First-principles data

| crystal | space group | system | functional | result | measured |
|---|---|---|---|---|---|
| tetragonal niobium tin boride Nb$_{4}$SnB$_{2}$ | I4/mcm, #140 | element: Sn | PET-MAD, harmonic, on a structure that the potential relaxed and DFT didn't | ω$_{upper}$/ω$_{lower}$ of the lowest phonon gap (MLIP, 1 if none) 1.95; zero-point energy from a machine-learned potential 54.6 meV/atom; MLIP vibrational entropy S$_{vib}$ at 298 K 175.0 J/(mol K); average vibrational frequency of Sn from a machine-learning potential 163 cm^-1; force constant averaged over Sn atoms (ML potential) 223 N/m; 1D u$_{rms}$ (Sn, 0 K, ML potential) 0.0338 Å | - |
| monoclinic Li$_{3}$N$_{3}$Br$_{2}$ | C2/m, #12 | element: Li | PET-MAD, harmonic, on a structure that the potential relaxed and DFT didn't | ω$_{upper}$/ω$_{lower}$ of the lowest phonon gap (MLIP, 1 if none) 1.5; zero-point energy from a machine-learned potential 65.6 meV/atom; MLIP vibrational entropy S$_{vib}$ at 298 K 223.2 J/(mol K); average vibrational frequency of Li from a machine-learning potential 238 cm^-1; force constant averaged over Li atoms (ML potential) 26 N/m | - |
| monoclinic SrGa$_{2}$Sn$_{4}$ intermetallic | Pm, #6 | element: Sr | PET-MAD, harmonic (on a structure that the potential relaxed and DFT didn't) | ω$_{upper}$/ω$_{lower}$ of the lowest phonon gap (MLIP, 1 if none) 1.04; zero-point energy from a machine-learned potential 22.1 meV/atom; MLIP vibrational entropy S$_{vib}$ at 298 K 300.3 J/(mol K); constant-volume heat capacity C$_{V}$ at 298 K (MLIP, harmonic approximation) 168.7 J/(mol K); average vibrational frequency of Sr from a machine-learning potential 74 cm^-1; 1D u$_{rms}$ (Sr, 298 K, ML potential) 0.147 Å | - |
| hexagonal LaPd$_{3}$Be$_{2}$ intermetallic | P6/mmm, #191 | - | a learned potential, harmonic, on a structure that the potential relaxed and DFT didn't | ω$_{upper}$/ω$_{lower}$ of the lowest phonon gap (MLIP, 1 if none) 1.4; zero-point energy from a machine-learned potential 41.4 meV/atom; MLIP vibrational entropy S$_{vib}$ at 298 K 184.2 J/(mol K) | - |
| Te4O11F2 | C2 | - | a learned potential, harmonic, on a structure that the potential relaxed and DFT didn't | ω$_{upper}$/ω$_{lower}$ of the lowest phonon gap (MLIP, 1 if none) 1.14; zero-point energy from a machine-learned potential 80.4 meV/atom; MLIP vibrational entropy S$_{vib}$ at 298 K 260 J/(mol K) | - |
| LaF3 | P63/m | - | PET-MAD, harmonic, on a structure that the potential relaxed and DFT didn't | ω$_{upper}$/ω$_{lower}$ of the lowest phonon gap (MLIP, 1 if none) 1.06; zero-point energy from a machine-learned potential 42.2 meV/atom; MLIP vibrational entropy S$_{vib}$ at 298 K 106.0 J/(mol K) | LaF3 (hexagonal, P-3c1): standard entropy = 106.98 J/(mol K) (298.15 K) |
| orthorhombic rubidium iron telluride RbFe$_{2}$Te$_{3}$ | Cmcm, #63 | - | PET-OMat, harmonic, on a structure that the potential relaxed and DFT didn't | ω$_{upper}$/ω$_{lower}$ of the lowest phonon gap (MLIP, 1 if none) 1.13; zero-point energy from a machine-learned potential 20.7 meV/atom; MLIP vibrational entropy S$_{vib}$ at 298 K 286.2 J/(mol K) | - |
| orthorhombic calcium indium nitride Ca$_{3}$In$_{2}$N$_{4}$ | Pnnm, #58 | - | a learned potential, harmonic, on a structure that the potential relaxed and DFT didn't | ω$_{upper}$/ω$_{lower}$ of the lowest phonon gap (MLIP, 1 if none) 1; zero-point energy from a machine-learned potential 53.9 meV/atom; MLIP vibrational entropy S$_{vib}$ at 298 K 210.6 J/(mol K) | - |